Calculated properties

HSE06 + spin-orbit coupling run on BaYAuTeSe2 (Cmcm, no. 63), free carriers (electrons) finished: S at carrier concentration 1e+18 cm⁻³ and T = 600 K = -600 uV/K, S at carrier concentration 1e+19 cm⁻³ and T = 600 K = -402 uV/K, S at carrier concentration 1e+20 cm⁻³ and T = 600 K = -209 uV/K, S at carrier concentration 1e+21 cm⁻³ and T = 600 K = -62 uV/K
HSE06 + spin-orbit coupling run on KLi6TaO6 (R-3m, no. 166), free carriers (electrons) finished: S at carrier concentration 1e+18 cm⁻³ and T = 600 K = -778 uV/K, S at carrier concentration 1e+19 cm⁻³ and T = 600 K = -579 uV/K, S at carrier concentration 1e+20 cm⁻³ and T = 600 K = -381 uV/K, S at carrier concentration 1e+21 cm⁻³ and T = 600 K = -182 uV/K
HSE06 + spin-orbit coupling run on C4H5AgN4S2 (P-1), electrons finished: S at carrier concentration 1e+18 cm⁻³ and T = 600 K = -716 uV/K, S at carrier concentration 1e+19 cm⁻³ and T = 600 K = -518 uV/K, S at carrier concentration 1e+20 cm⁻³ and T = 600 K = -319 uV/K, S at carrier concentration 1e+21 cm⁻³ and T = 600 K = -114 uV/K
r²SCAN + spin-orbit coupling run on AsS2 (C2, no. 5), hole carriers finished: S at carrier concentration 1e+18 cm⁻³ and T = 600 K = 656 uV/K, S at carrier concentration 1e+19 cm⁻³ and T = 600 K = 458 uV/K, S at carrier concentration 1e+20 cm⁻³ and T = 600 K = 266 uV/K, S at carrier concentration 1e+21 cm⁻³ and T = 600 K = 106 uV/K
HSE06 + spin-orbit coupling run on BiMgVO5 (P21/c, no. 14), hole carriers finished: S at carrier concentration 1e+18 cm⁻³ and T = 600 K = 804 uV/K, S at carrier concentration 1e+19 cm⁻³ and T = 600 K = 605 uV/K, S at carrier concentration 1e+20 cm⁻³ and T = 600 K = 407 uV/K, S at carrier concentration 1e+21 cm⁻³ and T = 600 K = 206 uV/K
r²SCAN + spin-orbit coupling run on LiMgAs (F-43m), holes finished: S at carrier concentration 1e+18 cm⁻³ and T = 600 K = 643 uV/K, S at carrier concentration 1e+19 cm⁻³ and T = 600 K = 446 uV/K, S at carrier concentration 1e+20 cm⁻³ and T = 600 K = 257 uV/K, S at carrier concentration 1e+21 cm⁻³ and T = 600 K = 111 uV/K
HSE06 + spin-orbit coupling run on Sc2In4O9 (P-3c1, no. 165), free carriers (electrons) finished: S at carrier concentration 1e+18 cm⁻³ and T = 600 K = -440 uV/K, S at carrier concentration 1e+19 cm⁻³ and T = 600 K = -247 uV/K, S at carrier concentration 1e+20 cm⁻³ and T = 600 K = -92 uV/K
HSE06 + spin-orbit coupling run on ZnInAlTeSe3 (P1), holes finished: S at carrier concentration 1e+18 cm⁻³ and T = 600 K = 574 uV/K, S at carrier concentration 1e+19 cm⁻³ and T = 600 K = 379 uV/K, S at carrier concentration 1e+20 cm⁻³ and T = 600 K = 206 uV/K, S at carrier concentration 1e+21 cm⁻³ and T = 600 K = 92 uV/K